{"compound": "hexagonal Ti2Ni3C4", "space_group": "#194", "method": "DFT-PBE", "cell volume V [Å³]": 177.5, "number of atoms in the cell": 18}
{"compound": "MgCdZn2Te4", "space_group": "Pm", "method": "PET-MAD-S 1.6+D3(BJ) (machine-learned potential)", "unit-cell volume [Å³]": 245.7, "number of formula units Z": 1}
{"compound": "rhombohedral In4AlP5", "space_group": "#160", "method": "DFT-PBE", "unit cell volume (hexagonal axes) [Å³]": 757.5, "number of formula units Z": 3, "volume per atom [Å³]": 25.25}
{"compound": "vacancy-ordered double perovskite rubidium hexachlorozirconate", "method": "r2SCAN+rVV10", "volume of the conventional unit cell (Z = 4) [Å³]": 1018, "volume per atom [Å³]": 28.28}
{"compound": "monoclinic Al2InGaTe2Se2", "space_group": "#6", "method": "PET-MAD-S 1.6+D3(BJ) (machine-learned potential)", "conventional cell volume [Å³]": 456.0, "number of formula units Z": 2}
{"compound": "PrSc7Hf8N16", "space_group": "C2/m", "method": "DFT-r2SCAN", "unit cell volume [Å³]": 2273, "number of formula units Z": 6}
{"compound": "cubic TaMn4Au", "space_group": "#216", "method": "DFT-PBEsol", "unit cell volume [Å³]": 300.3, "number of atoms in the cell": 24}
{"compound": "glaserite-type K3LuV2O8", "method": "r2SCAN+D3(BJ)-ATM", "unit cell volume (14 atoms) [Å³]": 220.1}
{"compound": "chalcopyrite lithium indium telluride", "method": "DFT-PBEsol", "unit cell volume (16 atoms) [Å³]": 518.3}
{"compound": "monoclinic Ga2O3 (gallium(III) oxide)", "space_group": "#15", "method": "DFT-PBEsol", "unit-cell volume (20 atoms) [Å³]": 260.1, "volume per atom [Å³]": 13.01}
{"compound": "spinel ZnSc2S4", "method": "LAK", "cell volume V [Å³]": 1186, "number of formula units Z": 8, "volume per atom [Å³]": 21.17}
{"compound": "AgCd2AlTe4", "space_group": "I-42m", "method": "DFT-HSE06", "unit cell volume (16 atoms) [Å³]": 529.1, "volume per atom [Å³]": 33.07}